Calculated properties

Calculations on AlGeO3 in P-31m with r2SCAN yield a phonon contribution to the entropy (T = 50 K) of 2.0 J/(mol K), a phonon contribution to the entropy (T = 100 K) of 11.0 J/(mol K), a phonon contribution to the entropy (T = 200 K) of 38.5 J/(mol K), a phonon contribution to the entropy (T = 298 K) of 67.0 J/(mol K), a phonon contribution to the entropy (T = 600 K) of 137.0 J/(mol K) and a phonon contribution to the entropy (T = 1000 K) of 196.0 J/(mol K). Calculations on beta-Ca₂SiO₄ with r2SCAN yield a phonon contribution to the entropy (T = 50 K) of 5.6 J/(mol K), a phonon contribution to the entropy (T = 100 K) of 28.0 J/(mol K), a phonon contribution to the entropy (T = 200 K) of 81.2 J/(mol K), a phonon contribution to the entropy (T = 298 K) of 127.4 J/(mol K), a phonon contribution to the entropy (T = 600 K) of 227.5 J/(mol K) and a phonon contribution to the entropy (T = 1000 K) of 310.8 J/(mol K). As measured, it has a standard entropy of 127.6 J/(mol K) (larnite, 298 K). Calculations on RbBrO₄ in Pnma, no. 62 with r2SCAN yield a phonon contribution to the entropy (T = 50 K) of 37.8 J/(mol K), a phonon contribution to the entropy (T = 100 K) of 81.0 J/(mol K), a phonon contribution to the entropy (T = 200 K) of 140.4 J/(mol K), a phonon contribution to the entropy (T = 298 K) of 182.4 J/(mol K), a phonon contribution to the entropy (T = 600 K) of 271.2 J/(mol K) and a phonon contribution to the entropy (T = 1000 K) of 343.2 J/(mol K). With r2SCAN, we obtain for Cr₄GaMnS₈ in F4̄3m, no. 216 a phonon contribution to the entropy (T = 50 K) of 20 J/(mol K), a phonon contribution to the entropy (T = 100 K) of 85 J/(mol K), a phonon contribution to the entropy (T = 200 K) of 234 J/(mol K), a phonon contribution to the entropy (T = 298 K) of 351 J/(mol K), a phonon contribution to the entropy (T = 600 K) of 580 J/(mol K) and a phonon contribution to the entropy (T = 1000 K) of 755 J/(mol K). Calculations on PtLa₃O₇ in Cmcm, no. 63 with r2SCAN yield a phonon contribution to the entropy (T = 50 K) of 28 J/(mol K), a phonon contribution to the entropy (T = 100 K) of 81 J/(mol K), a phonon contribution to the entropy (T = 200 K) of 185 J/(mol K), a phonon contribution to the entropy (T = 298 K) of 268 J/(mol K), a phonon contribution to the entropy (T = 600 K) of 441 J/(mol K) and a phonon contribution to the entropy (T = 1000 K) of 578 J/(mol K). With r2SCAN+U, we obtain for CoNiF₄ in Cmmm, no. 65 a phonon contribution to the entropy (T = 50 K) of 7.2 J/(mol K), a phonon contribution to the entropy (T = 100 K) of 32.4 J/(mol K), a phonon contribution to the entropy (T = 200 K) of 88.8 J/(mol K), a phonon contribution to the entropy (T = 298 K) of 135.6 J/(mol K), a phonon contribution to the entropy (T = 600 K) of 231.0 J/(mol K) and a phonon contribution to the entropy (T = 1000 K) of 305.4 J/(mol K). With r2SCAN, we obtain for Ba₂GdC₂O₆F₃ in Pbcn, no. 60 a phonon contribution to the entropy (T = 50 K) of 29 J/(mol K), a phonon contribution to the entropy (T = 100 K) of 97 J/(mol K), a phonon contribution to the entropy (T = 200 K) of 223 J/(mol K), a phonon contribution to the entropy (T = 298 K) of 316 J/(mol K), a phonon contribution to the entropy (T = 600 K) of 512 J/(mol K) and a phonon contribution to the entropy (T = 1000 K) of 675 J/(mol K). Calculations on quartz-type BAsO4 in P3121 with r2SCAN yield a phonon contribution to the entropy (T = 50 K) of 3.6 J/(mol K), a phonon contribution to the entropy (T = 100 K) of 16.8 J/(mol K), a phonon contribution to the entropy (T = 200 K) of 49.2 J/(mol K), a phonon contribution to the entropy (T = 298 K) of 79.2 J/(mol K), a phonon contribution to the entropy (T = 600 K) of 155.4 J/(mol K) and a phonon contribution to the entropy (T = 1000 K) of 223.8 J/(mol K). With r2SCAN, we obtain for CuInSnS4 in Imma a phonon contribution to the entropy (T = 50 K) of 23.1 J/(mol K), a phonon contribution to the entropy (T = 100 K) of 70.7 J/(mol K), a phonon contribution to the entropy (T = 200 K) of 155.4 J/(mol K), a phonon contribution to the entropy (T = 298 K) of 217.0 J/(mol K), a phonon contribution to the entropy (T = 600 K) of 333.2 J/(mol K) and a phonon contribution to the entropy (T = 1000 K) of 420.7 J/(mol K). Calculations on NbCu₃Se₃S in R3m, no. 160 with r2SCAN yield a phonon contribution to the entropy (T = 50 K) of 33.6 J/(mol K), a phonon contribution to the entropy (T = 100 K) of 98.4 J/(mol K), a phonon contribution to the entropy (T = 200 K) of 202.4 J/(mol K), a phonon contribution to the entropy (T = 298 K) of 274.4 J/(mol K), a phonon contribution to the entropy (T = 600 K) of 408.8 J/(mol K) and a phonon contribution to the entropy (T = 1000 K) of 509.6 J/(mol K). With r2SCAN, we obtain for eta-Fe₂C a phonon contribution to the entropy (T = 50 K) of 2.4 J/(mol K), a phonon contribution to the entropy (T = 100 K) of 13.5 J/(mol K), a phonon contribution to the entropy (T = 200 K) of 39.0 J/(mol K), a phonon contribution to the entropy (T = 298 K) of 60.3 J/(mol K), a phonon contribution to the entropy (T = 600 K) of 105.6 J/(mol K) and a phonon contribution to the entropy (T = 1000 K) of 142.2 J/(mol K). Calculations on SrGa₂P₄O₁₄ in P1̄, no. 2 with r2SCAN yield a phonon contribution to the entropy (T = 50 K) of 21 J/(mol K), a phonon contribution to the entropy (T = 100 K) of 80 J/(mol K), a phonon contribution to the entropy (T = 200 K) of 212 J/(mol K), a phonon contribution to the entropy (T = 298 K) of 330 J/(mol K), a phonon contribution to the entropy (T = 600 K) of 607 J/(mol K) and a phonon contribution to the entropy (T = 1000 K) of 848 J/(mol K). Calculations on W3MoSe4S4 in P-6m2 with r2SCAN+rVV10 yield a phonon contribution to the entropy (T = 50 K) of 23 J/(mol K), a phonon contribution to the entropy (T = 100 K) of 84 J/(mol K), a phonon contribution to the entropy (T = 200 K) of 211 J/(mol K), a phonon contribution to the entropy (T = 298 K) of 311 J/(mol K), a phonon contribution to the entropy (T = 600 K) of 506 J/(mol K) and a phonon contribution to the entropy (T = 1000 K) of 656 J/(mol K). Calculations on NbLaNaKO₅ in P4/nmm, no. 129 with r2SCAN yield a phonon contribution to the entropy (T = 50 K) of 18.9 J/(mol K), a phonon contribution to the entropy (T = 100 K) of 63.9 J/(mol K), a phonon contribution to the entropy (T = 200 K) of 149.4 J/(mol K), a phonon contribution to the entropy (T = 298 K) of 216.9 J/(mol K), a phonon contribution to the entropy (T = 600 K) of 356.4 J/(mol K) and a phonon contribution to the entropy (T = 1000 K) of 467.1 J/(mol K). Calculations on NiBiSe in P2₁3, no. 198 with r2SCAN yield a phonon contribution to the entropy (T = 50 K) of 14.4 J/(mol K), a phonon contribution to the entropy (T = 100 K) of 43.5 J/(mol K), a phonon contribution to the entropy (T = 200 K) of 87.0 J/(mol K), a phonon contribution to the entropy (T = 298 K) of 115.2 J/(mol K), a phonon contribution to the entropy (T = 600 K) of 166.5 J/(mol K) and a phonon contribution to the entropy (T = 1000 K) of 204.3 J/(mol K). With r2SCAN+U, we obtain for Mn2CrV3(PO4)6 in P1 a phonon contribution to the entropy (T = 50 K) of 32 J/(mol K), a phonon contribution to the entropy (T = 100 K) of 130 J/(mol K), a phonon contribution to the entropy (T = 200 K) of 364 J/(mol K), a phonon contribution to the entropy (T = 298 K) of 569 J/(mol K), a phonon contribution to the entropy (T = 600 K) of 1051 J/(mol K) and a phonon contribution to the entropy (T = 1000 K) of 1469 J/(mol K). Calculations on CaMgGe in Pnma with r2SCAN yield a phonon contribution to the entropy (T = 50 K) of 6.9 J/(mol K), a phonon contribution to the entropy (T = 100 K) of 29.1 J/(mol K), a phonon contribution to the entropy (T = 200 K) of 68.7 J/(mol K), a phonon contribution to the entropy (T = 298 K) of 95.7 J/(mol K), a phonon contribution to the entropy (T = 600 K) of 146.4 J/(mol K) and a phonon contribution to the entropy (T = 1000 K) of 184.2 J/(mol K). Calculations on AuCsTe in Pmma, no. 51 with r2SCAN+rVV10 yield a phonon contribution to the entropy (T = 50 K) of 47.7 J/(mol K), a phonon contribution to the entropy (T = 100 K) of 89.4 J/(mol K), a phonon contribution to the entropy (T = 200 K) of 138.0 J/(mol K), a phonon contribution to the entropy (T = 298 K) of 167.1 J/(mol K), a phonon contribution to the entropy (T = 600 K) of 219.0 J/(mol K) and a phonon contribution to the entropy (T = 1000 K) of 257.1 J/(mol K). With r2SCAN, we obtain for Cu6GeMoS8 in P63mc a phonon contribution to the entropy (T = 50 K) of 48 J/(mol K), a phonon contribution to the entropy (T = 100 K) of 149 J/(mol K), a phonon contribution to the entropy (T = 200 K) of 334 J/(mol K), a phonon contribution to the entropy (T = 298 K) of 469 J/(mol K), a phonon contribution to the entropy (T = 600 K) of 733 J/(mol K) and a phonon contribution to the entropy (T = 1000 K) of 933 J/(mol K). Calculations on KCuTe in P63/mmc with r2SCAN+rVV10 yield a phonon contribution to the entropy (T = 50 K) of 19.5 J/(mol K), a phonon contribution to the entropy (T = 100 K) of 52.5 J/(mol K), a phonon contribution to the entropy (T = 200 K) of 98.1 J/(mol K), a phonon contribution to the entropy (T = 298 K) of 126.6 J/(mol K), a phonon contribution to the entropy (T = 600 K) of 178.2 J/(mol K) and a phonon contribution to the entropy (T = 1000 K) of 216.3 J/(mol K). Calculations on G-phase Co₁₆Sc₆Si₇ with r2SCAN yield a phonon contribution to the entropy (T = 50 K) of 23 J/(mol K), a phonon contribution to the entropy (T = 100 K) of 151 J/(mol K), a phonon contribution to the entropy (T = 200 K) of 464 J/(mol K), a phonon contribution to the entropy (T = 298 K) of 705 J/(mol K), a phonon contribution to the entropy (T = 600 K) of 1180 J/(mol K) and a phonon contribution to the entropy (T = 1000 K) of 1543 J/(mol K). Calculations on LiHoW2O8 in P2/c with r2SCAN yield a phonon contribution to the entropy (T = 50 K) of 24 J/(mol K), a phonon contribution to the entropy (T = 100 K) of 70 J/(mol K), a phonon contribution to the entropy (T = 200 K) of 163 J/(mol K), a phonon contribution to the entropy (T = 298 K) of 244 J/(mol K), a phonon contribution to the entropy (T = 600 K) of 419 J/(mol K) and a phonon contribution to the entropy (T = 1000 K) of 563 J/(mol K). Calculations on Zn₃Cs₂O₄ in Ibam, no. 72 with r2SCAN yield a phonon contribution to the entropy (T = 50 K) of 38.7 J/(mol K), a phonon contribution to the entropy (T = 100 K) of 99.0 J/(mol K), a phonon contribution to the entropy (T = 200 K) of 197.1 J/(mol K), a phonon contribution to the entropy (T = 298 K) of 270.0 J/(mol K), a phonon contribution to the entropy (T = 600 K) of 414.9 J/(mol K) and a phonon contribution to the entropy (T = 1000 K) of 526.5 J/(mol K). Calculations on Al₂MgTe₄ in I4̄2m, no. 121 with r2SCAN+rVV10 yield a phonon contribution to the entropy (T = 50 K) of 44.8 J/(mol K), a phonon contribution to the entropy (T = 100 K) of 105.7 J/(mol K), a phonon contribution to the entropy (T = 200 K) of 196.7 J/(mol K), a phonon contribution to the entropy (T = 298 K) of 259.0 J/(mol K), a phonon contribution to the entropy (T = 600 K) of 376.6 J/(mol K) and a phonon contribution to the entropy (T = 1000 K) of 464.8 J/(mol K). Calculations on MnF₃ in C2/c, no. 15 with r2SCAN+U yield a phonon contribution to the entropy (T = 50 K) of 6.0 J/(mol K), a phonon contribution to the entropy (T = 100 K) of 23.6 J/(mol K), a phonon contribution to the entropy (T = 200 K) of 61.2 J/(mol K), a phonon contribution to the entropy (T = 298 K) of 91.6 J/(mol K), a phonon contribution to the entropy (T = 600 K) of 154.4 J/(mol K) and a phonon contribution to the entropy (T = 1000 K) of 203.6 J/(mol K). Experimentally, MnF3 (C2/c) has a standard entropy of 97.1 J/(mol K) (298 K). With r2SCAN, we obtain for CuLaOSe in P4/nmm, no. 129 a phonon contribution to the entropy (T = 50 K) of 20.0 J/(mol K), a phonon contribution to the entropy (T = 100 K) of 53.6 J/(mol K), a phonon contribution to the entropy (T = 200 K) of 104.8 J/(mol K), a phonon contribution to the entropy (T = 298 K) of 140.0 J/(mol K), a phonon contribution to the entropy (T = 600 K) of 206.4 J/(mol K) and a phonon contribution to the entropy (T = 1000 K) of 256.8 J/(mol K). Calculations on WAl₂O₆ in P4₂/mnm, no. 136 with r2SCAN yield a phonon contribution to the entropy (T = 50 K) of 3.6 J/(mol K), a phonon contribution to the entropy (T = 100 K) of 19.8 J/(mol K), a phonon contribution to the entropy (T = 200 K) of 70.2 J/(mol K), a phonon contribution to the entropy (T = 298 K) of 122.4 J/(mol K), a phonon contribution to the entropy (T = 600 K) of 247.5 J/(mol K) and a phonon contribution to the entropy (T = 1000 K) of 354.6 J/(mol K). Calculations on RbAuSe₂O₈ in C2/m, no. 12 with r2SCAN yield a phonon contribution to the entropy (T = 50 K) of 46 J/(mol K), a phonon contribution to the entropy (T = 100 K) of 109 J/(mol K), a phonon contribution to the entropy (T = 200 K) of 215 J/(mol K), a phonon contribution to the entropy (T = 298 K) of 296 J/(mol K), a phonon contribution to the entropy (T = 600 K) of 472 J/(mol K) and a phonon contribution to the entropy (T = 1000 K) of 616 J/(mol K). With r2SCAN, we obtain for SrAuIn in Pnma a phonon contribution to the entropy (T = 50 K) of 28.2 J/(mol K), a phonon contribution to the entropy (T = 100 K) of 66.9 J/(mol K), a phonon contribution to the entropy (T = 200 K) of 114.6 J/(mol K), a phonon contribution to the entropy (T = 298 K) of 143.7 J/(mol K), a phonon contribution to the entropy (T = 600 K) of 195.6 J/(mol K) and a phonon contribution to the entropy (T = 1000 K) of 233.7 J/(mol K). Calculations on CsCl-type HgLa in Pm3̄m, no. 221 with r2SCAN yield a phonon contribution to the entropy (T = 50 K) of 33.0 J/(mol K), a phonon contribution to the entropy (T = 100 K) of 62.4 J/(mol K), a phonon contribution to the entropy (T = 200 K) of 95.6 J/(mol K), a phonon contribution to the entropy (T = 298 K) of 115.2 J/(mol K), a phonon contribution to the entropy (T = 600 K) of 149.8 J/(mol K) and a phonon contribution to the entropy (T = 1000 K) of 175.4 J/(mol K). With r2SCAN+rVV10, we obtain for PuF₅ in I4/m, no. 87 a phonon contribution to the entropy (T = 50 K) of 26.4 J/(mol K), a phonon contribution to the entropy (T = 100 K) of 67.8 J/(mol K), a phonon contribution to the entropy (T = 200 K) of 133.2 J/(mol K), a phonon contribution to the entropy (T = 298 K) of 181.2 J/(mol K), a phonon contribution to the entropy (T = 600 K) of 277.2 J/(mol K) and a phonon contribution to the entropy (T = 1000 K) of 351.0 J/(mol K). With r2SCAN, we obtain for SnHf₃O₈ in P2, no. 3 a phonon contribution to the entropy (T = 50 K) of 16 J/(mol K), a phonon contribution to the entropy (T = 100 K) of 58 J/(mol K), a phonon contribution to the entropy (T = 200 K) of 151 J/(mol K), a phonon contribution to the entropy (T = 298 K) of 233 J/(mol K), a phonon contribution to the entropy (T = 600 K) of 412 J/(mol K) and a phonon contribution to the entropy (T = 1000 K) of 558 J/(mol K).